C8H5MnO3 (P2_1/c)
functional: r2SCAN+rVV10
2p-projected electron count per O site in the occupied bands: 4.4
VBM-referenced center of mass of the occupied O 2p partial DOS: -5.77 eV

Na2CdBr4 (Cmmm)
functional: r2SCAN+rVV10
m_e*[001]: 0.34 m0
electron mass parallel to the b-axis: 0.41 m0
electron effective mass along the a axis: 0.42 m0

SrRu3Sn6 (Cmcm)
functional: r2SCAN meta-GGA
Bader volume averaged over Sr sites: 21.6 Å³
Bader volume averaged over Ru sites: 19.2 Å³
Bader volume averaged over Sn sites: 25.7 Å³

Sc4Se5S (C2/m)
functional: r2SCAN meta-GGA
bulk modulus divided by modulus of rigidity: 1.62
v_l: 4.71 km s⁻¹
transverse sound velocity: 2.74 km s⁻¹
average acoustic velocity: 3.04 km s⁻¹
θ_D: 315 K
lower limit of lattice thermal conductivity: 0.69 W/m·K

silicon calcium oxynitride glass (Ca/(Si+Ca) = 0.27, N/(N+O) = 0.59)
functional: r2SCAN with HSE06's shift
remark: a learned potential made the glass
computed E_Tauc: 4.747 eV
refractive index at 633 nm: 1.863

TiMo2 (I4/mmm)
functional: r2SCAN meta-GGA
shortest Mo–Mo distance: 2.66 Å
first-neighbor distance r(Ti–Mo): 2.77 Å

GaCr2V2S8 (Imm2)
functional: r2SCAN meta-GGA
fractional change in magnetic moment per fractional change in volume: 0.31
modulus of hydrostatic compression: 72.1 GPa

TlNpSn2Cl8 (P-1)
functional: r2SCAN+rVV10 shifted to the HSE06 gap
long-wavelength limit of the optical refractive index n_∞: 1.92
ε_∞: 3.71
refractive index at 589 nm: 1.98
long-wavelength birefringence: 0.073
double refraction for 589 nm light: 0.080
Abbe number (ν_d): 24

K2CuMn2(SH)S3 (Aem2)
functional: r2SCAN meta-GGA
maximal altermagnetic spin-splitting energy: 0.26 eV
avg. altermagnetic splitting ΔE_avg: 0.044 eV
E(lowest non-altermagnetic order) − E(lowest altermagnetic order): 1.0 meV per magnetic atom

MgGa2I8 (C2/m)
functional: the study of doping limits (r2SCAN+rVV10, against HSE06's band edges)
CBM energy minus n-type Fermi-level pinning energy: 0.39 eV
E_F − E_V at the p-type doping limit: 0.16 eV

Pb2CdSnTe4 (P4mm)
functional: r2SCAN meta-GGA
a: 4.534 Å
lattice parameter c: 12.71 Å
density ρ: 7.351 g/cm³
nearest-neighbor distance averaged over all atoms: 3.086 Å
min. Pb–1NN distance: 3.205 Å
maximum first-shell Pb–neighbour separation r_max: 3.388 Å

Mg8Pd2Sn3 (Cmmm)
functional: r2SCAN meta-GGA
L* (CIELAB colour): 86
CIELAB a*: 0.00
yellowness (b*): 2
C*: 2

Ta3GeC2 (P63/mmc)
functional: r2SCAN meta-GGA
optical absorption per unit volume of a small spherical particle in water between 400 and 700 nm: 16 μm²/μm³
optical absorption per unit volume of a small spherical particle in water between 700 and 1350 nm: 3.9 μm²/μm³

V2O5 (vanadium pentoxide) (C2/m), vacancy on the O sublattice, site 4i at 0.15 0 0.48, in equilibrium with the phases into which the crystal would decompose
functional: r2SCAN+rVV10 with HSE06 band edges
remark: further charges may be stable
defect formation energy at the valence band maximum (q = +2): -3.85 eV
defect formation energy at the valence band maximum (q = +1): -1.33 eV

Zr3Ru3Ge2B (11-21) surface (P-62m)
functional: r2SCAN meta-GGA
remark: on the RuB side of (11−21), O next to Zr, H to Ru and Zr
dissociation barrier of adsorbed H2O (r2SCAN): 0.32 eV
final-state energy for H2O dissociation onto adjacent sites (r2SCAN): -2.37 eV
E_TS(H2O dissociation, r²SCAN): -0.673 eV

BaNi2Sn2O7 (I4/mmm)
functional: PBEsol+DMFT
remark: not the ground state
maximum dynamically screened moment of a d shell in the paramagnetic state: 1.889 μB
maximum instantaneous local moment of a d shell: 1.918 μB

VMn5Ga2 (I4/mmm)
functional: r2SCAN meta-GGA
plasma frequency ω_p: 3.44 eV
Fermi velocity v_F (rms): 3.64 ×10⁵ m/s
ρλ: 18.2 ×10⁻¹⁶ Ω m²
smallest intraband plasma frequency: 2.91 eV
Drude plasma energy (maximum over directions): 3.67 eV
resistivity scaling figure of merit ρλ for the best axis: 17.4 ×10⁻¹⁶ Ω m²

Na2FeC5N6H4O3 (Pnnm), -3% biaxial strain in the (001) plane, other dimensions held
functional: MS1
remark: doubtful
m_h* (harmonic average over directions): 5.136 m0

Cs2Pd2RhSe4 (Fmmm)
functional: HSE06 hybrid DFT
volume per atom: 30.1 Å3/atom

C10H8Br2N2Zn (C2/c)
functional: r2SCAN+rVV10
n-type DOS effective mass: 11 m0
effective DOS N_c (T = 300 K): 9.5e+20 per cm³
energy difference between the first and second conduction bands: 0.00 eV
hole effective mass m_h*: 1.5 m0
hole density-of-states effective mass: 4.4 m0
valence band effective density of states N_v at 300 K: 2.3e+20 per cm³

HfZn2Ga2 (Cmcm)
functional: r2SCAN meta-GGA
bandgap calculated with spin–orbit coupling (SOC): 0.00 eV

Nb3Pt4Al2 (C2/m)
functional: r2SCAN meta-GGA
first-neighbor distance r(Pt–Al): 2.52 Å
shortest Nb–Nb distance: 2.67 Å

TiMnPtAl (F-43m)
functional: r2SCAN meta-GGA
electron band mass: 1.10 m0

Ca4Nb2O9 (001) surface (P2_1/c)
functional: r2SCAN meta-GGA
surface energy: 0.99 J/m^2

Sr4Fe4O11 (Cmmm), at 300 K
functional: r2SCAN+U
Λ_median of heat-carrying phonons: 16 nm
median group speed of heat-conducting phonon modes: 3.2 km s⁻¹
median relaxation time τ of the heat carriers: 5.2 ps

Ti8N (P-3m1)
functional: r2SCAN meta-GGA
volume per atom: 15.8 Å3/atom

AlIn2Se2P2 (C2/m)
functional: r2SCAN meta-GGA
volume per atom: 22.1 Å3/atom

MnFeTi2O6 (P1)
functional: r2SCAN+U
V_zz(Mn): -1.50 ×10²¹ V/m²
quadrupole asymmetry parameter for manganese: 0.98
Mn quadrupolar coupling constant C_Q (absolute value): 11.9 MHz
Mn NQR frequency ν_NQR (highest line): 3.17 MHz
V_zz(Fe): 17.2 ×10²¹ V/m²
quadrupole asymmetry parameter for iron: 0.01

Sc5Ag4Cd (P4/mmm)
functional: DFT (PBEsol)
volume per atom: 19.7 Å3/atom

Cu3CrS4 (P-43m)
functional: r2SCAN meta-GGA
magnetization M: 0.12 μB/atom

Ti5C2S (P21/c)
functional: r2SCAN meta-GGA
magnetization M: 0.00 μB/atom

Au8Zn2Ga (C2/m)
functional: r2SCAN meta-GGA
D(E_F) with spin-orbit interaction: 0.26 per eV per atom